First-principles data

* VTi2Si2 in P4/mbm: r²SCAN volume of the unit cell (10 atoms) 144.6 Å³
* CaBa3 in P-6m2: HSE volume of the unit cell 246.0 Å³, number of formula units Z 1
* Al12NiCu in R-3: EAM (force field) volume of the unit cell (hexagonal axes) 669.5 Å³, number of formula units Z 3, volume per atom 15.94 Å³
* Tl3SnF5 in I4: GGA-PBEsol volume of the unit cell 369.9 Å³, number of atoms in the cell 18
* 1T-TiS2 in P-3m1: HSE06+D3(BJ) volume of the unit cell 53.61 Å³, number of atoms in the cell 3, volume per atom 17.87 Å³
* Nb9Ca3Ba5O27 in Cmm2: r²SCAN volume of the unit cell 1191 Å³, number of formula units Z 2
* CuPdMg2 in P4/mmm: r²SCAN volume of the unit cell (4 atoms) 62.04 Å³
* In2Ru in P4/mmm: DFT-LDA volume of the unit cell (Z = 1) 60.62 Å³, volume per atom 20.21 Å³
* Cd3MgSeS3 in R3m: r²SCAN volume of the unit cell (hexagonal axes) 612.2 Å³, number of formula units Z 3
* Fe2K3S4 in P1: r²SCAN volume of the unit cell 240.2 Å³, number of atoms in the cell 9
* SnF4 in C2/c: r2SCAN+D3(BJ) (remark: doubtful) volume of the unit cell 218.5 Å³, number of formula units Z 4
* Ti6HfN7 in I4/mmm: GFN1-xTB (tight binding) volume of the unit cell (Z = 2) 260.3 Å³